Simulation summary

With GGA-PBEsol, we obtain for BaAl2Ga2O7 (P63/m) (at 6 GPa) a m_h* (harmonic average over directions) of 2.136 mₑ. Calculations on Ba2CaPbSe4 (P2/m) with DFT-LDA (remark: doubtful) yield a m_h* (harmonic average over directions) of 0.508 mₑ. With r²SCAN, we obtain for Zn3AsBrCl2 (Pm) a m_h* (harmonic average over directions) of 0.338 mₑ, a highest Γ-point phonon frequency of the simulation cell of 302.4 1/cm and an energy of mixing ΔE_mix (reference states: Zn3AsCl3 and Zn3AsBr3, both in space group Pm) of 3.953 meV per atom. With TASK, we obtain for CdSb2Si (I-42d) a m_h* (harmonic average over directions) of 0.129 mₑ. Calculations on C4H6N6O3 (C2/c) (at 3 GPa) with rVV10 yield a m_h* (harmonic average over directions) of 3.524 mₑ. Calculations on Cu2ZnI4 (P-42m) with HSE yield a m_h* (harmonic average over directions) of 0.570 mₑ. With HSE, we obtain for O4SiSn (Pnc2) (remark: doubtful) a m_h* (harmonic average over directions) of 1.812 mₑ. With GGA-PBEsol, we obtain for BO3SbSr3 (P63/mmc) (remark: doubtful) a m_h* (harmonic average over directions) of 0.815 mₑ.